r²SCAN predicts that Mn7ZnN2 [P4/mmm] has an energy above hull (E_hull) of 0.0 meV per atom, a crystal binding energy relative to isolated atoms of 3.72 eV atom⁻¹, a D(E_F) of 0.24 per eV per atom, a bare electronic specific heat coefficient γ of 5.7 mJ/(mol K²) and a density of 6.54 g/cm^3.

r²SCAN+rVV10 gives Bi2SbSe4 [C2/m] an energy above hull (E_hull) of 129 meV per atom, a crystal binding energy relative to isolated atoms of 2.92 eV atom⁻¹, a D(E_F) of 0.28 per eV per atom, a bare electronic specific heat coefficient γ of 4.62 mJ/(mol K²), a density of 6.75 g/cm^3 and a spin-orbit-corrected formation energy per atom of -0.197 eV atom⁻¹.

r²SCAN predicts that YPdCuZn [R3m] has an energy above hull (E_hull) of 78 meV per atom, a crystal binding energy relative to isolated atoms of 3.91 eV atom⁻¹, a D(E_F) of 0.51 per eV per atom, a bare electronic specific heat coefficient γ of 4.80 mJ/(mol K²) and a density of 7.45 g/cm^3.

r²SCAN gives MgNiSn3 [C2/m] an energy above hull (E_hull) of 144 meV per atom, a crystal binding energy relative to isolated atoms of 3.25 eV atom⁻¹, a D(E_F) of 0.37 per eV per atom, a bare electronic specific heat coefficient γ of 4.40 mJ/(mol K²), a density of 6.56 g/cm^3 and a spin-orbit-corrected formation energy per atom of -0.018 eV atom⁻¹.

r²SCAN predicts that FeAl4 [C2/c] has an energy above hull (E_hull) of 104 meV per atom, a crystal binding energy relative to isolated atoms of 3.89 eV atom⁻¹, a D(E_F) of 0.33 per eV per atom, a bare electronic specific heat coefficient γ of 3.85 mJ/(mol K²) and a density of 3.20 g/cm^3.

r²SCAN predicts that Sc4MgSnC2 [P-6m2] has an energy above hull (E_hull) of 98 meV per atom, a crystal binding energy relative to isolated atoms of 5.15 eV atom⁻¹, a D(E_F) of 0.37 per eV per atom, a bare electronic specific heat coefficient γ of 7.04 mJ/(mol K²), a density of 3.82 g/cm^3 and a spin-orbit-corrected formation energy per atom of -0.613 eV atom⁻¹.

r²SCAN predicts that Mg4Pt3Au [P4/mmm] has an energy above hull (E_hull) of 7 meV per atom, a crystal binding energy relative to isolated atoms of 4.24 eV atom⁻¹, a D(E_F) of 0.22 per eV per atom, a bare electronic specific heat coefficient γ of 4.24 mJ/(mol K²), a density of 11.45 g/cm^3 and a spin-orbit-corrected formation energy per atom of -0.802 eV atom⁻¹.

r²SCAN gives La2AgGa7 [P4mm] an energy above hull (E_hull) of 6 meV per atom, a crystal binding energy relative to isolated atoms of 3.62 eV atom⁻¹, a D(E_F) of 0.26 per eV per atom, a bare electronic specific heat coefficient γ of 6.1 mJ/(mol K²) and a density of 7.06 g/cm^3.

r²SCAN gives Y2NiRu [Amm2] an energy above hull (E_hull) of 31 meV per atom, a crystal binding energy relative to isolated atoms of 5.12 eV atom⁻¹, a D(E_F) of 0.59 per eV per atom, a bare electronic specific heat coefficient γ of 5.56 mJ/(mol K²) and a density of 6.69 g/cm^3.

r²SCAN+rVV10 predicts that RbUZrTe5 [Pmma] has an energy above hull (E_hull) of 14 meV per atom, a crystal binding energy relative to isolated atoms of 4.22 eV atom⁻¹, a D(E_F) of 0.33 per eV per atom, a bare electronic specific heat coefficient γ of 6.32 mJ/(mol K²), a density of 6.40 g/cm^3 and a spin-orbit-corrected formation energy per atom of -1.050 eV atom⁻¹.

r²SCAN gives La6Ag5Au [Cmmm] an energy above hull (E_hull) of 15 meV per atom, a crystal binding energy relative to isolated atoms of 3.81 eV atom⁻¹, a D(E_F) of 0.80 per eV per atom, a bare electronic specific heat coefficient γ of 22.6 mJ/(mol K²), a density of 7.87 g/cm^3 and a spin-orbit-corrected formation energy per atom of -0.365 eV atom⁻¹.

r²SCAN predicts that Y2NiZn5 [Cmcm] has an energy above hull (E_hull) of 76 meV per atom, a crystal binding energy relative to isolated atoms of 2.88 eV atom⁻¹, a D(E_F) of 0.47 per eV per atom, a bare electronic specific heat coefficient γ of 8.88 mJ/(mol K²) and a density of 6.53 g/cm^3.

r²SCAN predicts that Ba4La4Cu4O9(BO3)3 [Pmm2] has an energy above hull (E_hull) of 76 meV per atom, a crystal binding energy relative to isolated atoms of 5.95 eV atom⁻¹, a D(E_F) of 0.05 per eV per atom, a bare electronic specific heat coefficient γ of 4.3 mJ/(mol K²) and a density of 5.88 g/cm^3.

r²SCAN predicts that Ti4Ru3Al [Pmmm] has an energy above hull (E_hull) of 41 meV per atom, a crystal binding energy relative to isolated atoms of 5.85 eV atom⁻¹, a D(E_F) of 0.40 per eV per atom, a bare electronic specific heat coefficient γ of 7.60 mJ/(mol K²) and a density of 7.35 g/cm^3.

Experimentally, TiC (Fm-3m) has a cohesive energy of 7.07 eV per atom (NaCl-type), a Sommerfeld coefficient of 0.51 mJ/(mol K²) (B1 (NaCl type)) and a density of 4.93 g/cm³ (cubic, 293 K). r²SCAN gives B1 titanium monocarbide (TiC) an energy above hull (E_hull) of 0.0 meV per atom, a crystal binding energy relative to isolated atoms of 7.13 eV atom⁻¹, a D(E_F) of 0.12 per eV per atom, a bare electronic specific heat coefficient γ of 0.58 mJ/(mol K²) and a density of 4.91 g/cm^3.

r²SCAN predicts that RbLiGaF6 [Imma] has an energy above hull (E_hull) of 97 meV per atom, a crystal binding energy relative to isolated atoms of 3.80 eV atom⁻¹, a D(E_F) of 0.18 per eV per atom, a bare electronic specific heat coefficient γ of 3.69 mJ/(mol K²) and a density of 3.67 g/cm^3.

r²SCAN predicts that TiRh2Zn [Fm-3m] has an energy above hull (E_hull) of 0.0 meV per atom, a crystal binding energy relative to isolated atoms of 5.12 eV atom⁻¹, a D(E_F) of 0.11 per eV per atom, a bare electronic specific heat coefficient γ of 1.04 mJ/(mol K²) and a density of 9.59 g/cm^3.

r²SCAN gives Mg2Rh5PdB2 [P4/mbm] an energy above hull (E_hull) of 33 meV per atom, a crystal binding energy relative to isolated atoms of 5.17 eV atom⁻¹, a D(E_F) of 0.64 per eV per atom, a bare electronic specific heat coefficient γ of 15.2 mJ/(mol K²) and a density of 8.75 g/cm^3.

r²SCAN gives SrCa4Ga2 [P2_1/m] an energy above hull (E_hull) of 56 meV per atom, a crystal binding energy relative to isolated atoms of 2.55 eV atom⁻¹, a D(E_F) of 0.48 per eV per atom, a bare electronic specific heat coefficient γ of 7.98 mJ/(mol K²) and a density of 2.70 g/cm^3.

r²SCAN+rVV10 gives Ni3IrTe8 [C2/m] an energy above hull (E_hull) of 5 meV per atom, a crystal binding energy relative to isolated atoms of 3.79 eV atom⁻¹, a D(E_F) of 0.41 per eV per atom, a bare electronic specific heat coefficient γ of 11.6 mJ/(mol K²), a density of 8.28 g/cm^3 and a spin-orbit-corrected formation energy per atom of -0.260 eV atom⁻¹.

r²SCAN+rVV10 predicts that La4SiTeS2 [P2/m] has an energy above hull (E_hull) of 48 meV per atom, a crystal binding energy relative to isolated atoms of 5.69 eV atom⁻¹, a D(E_F) of 0.39 per eV per atom, a bare electronic specific heat coefficient γ of 7.28 mJ/(mol K²), a density of 5.61 g/cm^3 and a spin-orbit-corrected formation energy per atom of -1.893 eV atom⁻¹.

r²SCAN gives YAu7Zn5 [Imm2] an energy above hull (E_hull) of 15 meV per atom, a crystal binding energy relative to isolated atoms of 3.11 eV atom⁻¹, a D(E_F) of 0.32 per eV per atom, a bare electronic specific heat coefficient γ of 9.9 mJ/(mol K²), a density of 13.49 g/cm^3 and a spin-orbit-corrected formation energy per atom of -0.395 eV atom⁻¹.

r²SCAN gives SrNi2Cu3 [P6/mmm] an energy above hull (E_hull) of 37 meV per atom, a crystal binding energy relative to isolated atoms of 3.80 eV atom⁻¹, a D(E_F) of 0.44 per eV per atom, a bare electronic specific heat coefficient γ of 6.24 mJ/(mol K²) and a density of 7.38 g/cm^3.

r²SCAN gives Mg3Ag3AuZn2 [P-62m] an energy above hull (E_hull) of 66 meV per atom, a crystal binding energy relative to isolated atoms of 2.43 eV atom⁻¹, a D(E_F) of 0.25 per eV per atom, a bare electronic specific heat coefficient γ of 5.31 mJ/(mol K²), a density of 7.80 g/cm^3 and a spin-orbit-corrected formation energy per atom of -0.199 eV atom⁻¹.